Computed values

Pd4Pt in I4/m
functional: r²SCAN
interband ε2 at 0.5 eV: 103
interband ε2 at 0.75 eV: 59
interband ε2 at 1 eV: 45
interband ε2 at 1.25 eV: 36
interband ε2 at 1.5 eV: 31
interband ε2 at 2 eV: 18

Nb3W(PO4)6 in R3
functional: r²SCAN+U
Vzz(W): 1.58 ×10²¹ V/m²
ηQ(W): 0.00

non-crystalline AlBON (28.6 at.% Al, 14.1 at.% B, 43.5 at.% O and 13.7 at.% N)
functional: r²SCAN+rVV10
remark: a learned potential made the glass
vibrational specific heat (harmonic, T = 500 K): 1.08 kJ/(kg K)
vibrational specific heat (harmonic, T = 600 K): 1.15 kJ/(kg K)

CsTaH2Cl8 in P-1
functional: r²SCAN+rVV10
splitting of the top two valence bands: 0.06 eV

Ba2PdPt3Ga4 in P-4m2
functional: r²SCAN
Vzz(Ba): 1.83 ×10²¹ V/m²
absolute value of eQV_zz/h at the barium nucleus: 10.4 MHz
Ba NQR frequency ν_NQR (highest line): 5.26 MHz
Vzz(Pd): 11.1 ×10²¹ V/m²
ηQ(Pd): 0.00

InGaAl2O6 in C2/c
functional: r²SCAN + spin-orbit coupling
VB spin splitting: 0.00 meV
valence-band spin-splitting constant: 0.00 eV Å
conduction-electron spin splitting: 0.00 meV
CB spin-splitting coefficient α: 0.00 eV Å

Ba2FeS3 in Pnma, T/K = 300
functional: r²SCAN+rVV10
lattice contribution to the thermal conductivity along a within one grain of size 100 nm: 1.6 W/(m K)
intragranular κ_lat along the b axis (grain size 100 nm): 2.4 W/(m K)
lattice thermal conductivity along the c axis within a single 100 nm grain: 1.4 W/(m K)

Pd7Ga in Fm-3m
functional: the RPA on formation and cohesion (on r²SCAN's orbitals)
E_coh (RPA): 3.75 eV atom⁻¹
compound formation energy from RPA total energies: -0.283 eV atom⁻¹

La5PtAg4 in P4/mmm
functional: r²SCAN
unscreened intraband plasma energy: 4.30 eV
minimum unscreened ħω_p over polarizations: 3.76 eV
first (lowest) plasmon energy: 10.64 eV
quasi-static Q_LSPR (−ε1/ε2) at 633 nm: 0.08
solar absorptance αs (opaque): 42 %
light transmittance τv of a 10 nm layer: 33 %

K2Au4AsP in Pc, 2 + 2 superlattice
functional: HSE06
remark: doubtful
computed energy band gap: 1.39 eV

rock-salt barium monoselenide
functional: r²SCAN0
computed minimum direct band gap: 3.98 eV
experiment: smallest direct gap = 3.66 eV (NaCl type, single crystal, 2 K, direct gap at X point)

ordered HgSe0.5Te0.5 in P3m1
functional: SG4
lowest q = 0 optical phonon frequency ν_opt (minus sign if imaginary): 16.88 cm-1